crystal, space group, theory, remark, result
κ-Ga2O3, -, r2SCAN, -, stiffness coefficient c44 78.4 GPa; stiffness coefficient c55 52.1 GPa; stiffness coefficient c66 98.6 GPa
LaPd2Cu3, P6/mmm, r2SCAN, -, volume 17 Å³ per atom
cobalt copper germanide Co5CuGe3, "P63/mcm, no. 193", r2SCAN + spin-orbit coupling, -, magneto-crystalline anisotropy energy density K_MCA 0.53 MJ/m³; MAE 0.17 meV per magnetic atom; magnetic polarization J (spin only) 0.13 T
black As, -, r2SCAN+rVV10, -, stiffness coefficient c44 5.0 GPa; stiffness coefficient c55 46.8 GPa; stiffness coefficient c66 11.2 GPa
F-43m InSb(110)/P212121 GeF2(011) interface, -, r2SCAN+rVV10, -, work of interfacial separation 0.203 J m⁻²; shortest interfacial contact distance 2.32 Å; potential step due to the interface dipole -0.0334 eV
intermetallic Sc2Co2Ga, "Immm, no. 71", r2SCAN, -, logarithmic volume derivative of the magnetic moment 3.31; B 114 GPa
intermetallic Ti4Nb4Zn, "I4/mmm, no. 139", r2SCAN, "metallic, and in good metals electrons carry most of the heat", bulk-to-shear modulus ratio 3.17; longitudinal wave speed cL 5.39 km/s; transverse acoustic velocity 2.54 km/s; average sound velocity 2.86 km/s; Debye temperature 331 K; κ_min 0.88 W/(m K)
zinc molybdenum fluoride ZnMoF6, "R-3, no. 148", r2SCAN+U, without LO-TO splitting, highest-frequency Γ mode without LO–TO splitting 640 1/cm